Computed values

At the r2SCAN+U shifted to the HSE06 gap level, BaCo(PO4)F (space group P212121) shows a long-wavelength index of refraction of 1.70, an electronic part of the relative permittivity (ε_el) of 2.89, a n(589 nm) of 1.72, a zero-frequency electronic birefringence Δn(0) of 0.011, a Δn at 589 nm of 0.011 and an Abbe value of 62.
At the r2SCAN level, BaAu (space group Fm-3m) shows a L* (CIELAB colour) of 97, a CIELAB red-green coordinate a* of -18, a color parameter b* of 20 and a chroma (C*_ab) of 27.
According to r2SCAN, Ti4MnAl3 (space group P4/mmm) has a mean Bader charge on titanium atoms of 0.90 e, a mean Bader charge on manganese atoms of -1.27 e and a mean Bader charge on aluminum atoms of -0.77 e.
According to r2SCAN, Sc2Ir3Al9 (space group C2/c) has a V_zz at the Sc nucleus of -0.49 ×10²¹ V/m², a quadrupole asymmetry parameter for scandium of 0.80, an unsigned quadrupole coupling constant (QCC) of Sc of 2.61 MHz and a highest Sc NQR frequency of 0.520 MHz.
At the r2SCAN level, CaPt2AlGe (space group P4/nmm) shows an imaginary part of the interband dielectric function at 0.5 eV of 88, an imaginary part of the interband dielectric function at 0.75 eV of 53, an imaginary part of the interband dielectric function at 1 eV of 30, an imaginary part of the interband dielectric function at 1.25 eV of 21, an imaginary part of the interband dielectric function at 1.5 eV of 16 and an imaginary part of the interband dielectric function at 2 eV of 11.
According to r2SCAN, a (01-12) slab of DyAu3Al7 (space group R-3c) (terminated by a half-occupied layer of Al, with Al and AuAl beneath) has a work function Φ of 4.35 eV.
At the r2SCAN level, PdGaO2 (space group R-3m) shows a ρλ along the worst axis of 315 ×10⁻¹⁶ Ω m².
According to HSE06+SOC, C40 CrSi2 (space group P6222) has an intrinsic Seebeck coefficient at 900 K with DOS scattering of 206 μV K⁻¹.